| formula | symmetry | functional | result |
|---|---|---|---|
| Ba2YNbO6 | Fm-3m | DFT-r2SCAN | volume of the conventional unit cell 608.6 Å³; number of atoms in the cell 40 |
| tetragonal Mg$_{2}$Cd$_{2}$S$_{3}$Se | P4/mmm, #123 | DFT-r2SCAN | volume of the conventional unit cell 158.4 Å³; number of atoms in the cell 8 |
| Rb2CO3 | P21/c | vdW-DF3-opt2 | volume of the conventional unit cell (Z = 4) 417.6 Å³ |
| tetragonal Y$_{2}$BiO$_{2}$ | I4/mmm, #139 | DFT-r2SCAN | volume of the conventional unit cell 201.9 Å³; number of atoms in the cell 10 |
| hexagonal Al$_{2}$GaB$_{3}$N$_{3}$P$_{3}$ | P$\bar{6}$2m, #189 | PBE+D3(BJ) | volume of the conventional unit cell 172.0 Å³; number of formula units Z 1 |
| theta-aluminum(III) oxide | C2/m, #12 | DFT-PBE | volume of the conventional unit cell 192.1 Å³; number of atoms in the cell 20 |
| trigonal ScAgO$_{2}$ | P3m1, #156 | DFT-PBEsol | volume of the conventional unit cell 51.37 Å³; number of atoms in the cell 4; volume per atom 12.84 Å³ |
| Sr3Zn | P4/mmm | r2SCAN+rVV10 | volume of the conventional unit cell (4 atoms) 164.3 Å³ |
| rhombohedral B$_{2}$C$_{2}$N | R$\bar{3}$m, #166 | DFT-r2SCAN | volume of the conventional unit cell (hexagonal axes) 184.2 Å³; number of formula units Z 6; volume per atom 6.140 Å³ |
| trigonal InGa$_{5}$AsSb$_{5}$ | P3m1, #156 | DFT-r2SCAN | volume of the conventional unit cell (12 atoms) 345.7 Å³ |
| tetragonal GeInSbS$_{4}$ | I$\bar{4}$m2, #119 | DFT-PBE | volume of the conventional unit cell 317.7 Å³; number of atoms in the cell 14 |
| gray As | R-3m | r2SCAN+D4 | volume of the conventional unit cell (hexagonal axes, 6 atoms) 130.7 Å³ |